First-principles data

Formula & Symmetry & Functional & cV(298 K) [J/g·K] \\
\hline
SrAu2S2 & I41/amd & r²SCAN+rVV10 & 0.214 \\
tetragonal CuAl3As2Se2 & No. 115 & DFT (r2SCAN) & 0.397 \\
monoclinic magnesium beryllium telluride MgBe2Te3 & No. 9 & r²SCAN+rVV10 & 0.308 \\
MgHgSe2 & Cm & r²SCAN+rVV10 & 0.246 \\
Pr2Ti2O5S2 & I4/mmm & DFT (r2SCAN) & 0.432 \\
orthorhombic holmium gallium oxide Ho3GaO6 & No. 36 & DFT (r2SCAN) & 0.298 \\
cubic holmium platinum antimonide HoPtSb & No. 216 & DFT (r2SCAN) & 0.151 \\
AgFeV2O7 & P-1 & r²SCAN+U & 0.549 \\
monoclinic calcium silver gallium fluoride CaAg2GaF8 & No. 10 & DFT (r2SCAN) & 0.549 \\
monoclinic copper titanium sulfide Cu2TiS3 & No. 12 & DFT (r2SCAN) & 0.497 \\
K2Zr(NH2)6 & R-3c & DFT (r2SCAN) & 1.05 \\
monoclinic calcium manganese oxide Ca2Mn3O8 & No. 12 & r²SCAN+U & 0.630 \\
orthorhombic SmTiO3 & - & r²SCAN+U & 0.404 \\
triclinic Mn(AsF6)2 & No. 2 & r²SCAN+U+rVV10 & 0.669 \\
YCrO4 & I41/a & r²SCAN+U & 0.543 \\
orthorhombic cadmium beryllium oxide Cd2BeO3 & No. 36 & DFT (r2SCAN) & 0.400 \\
NaCuZr2F11 & P-1 & DFT (r2SCAN) & 0.660 \\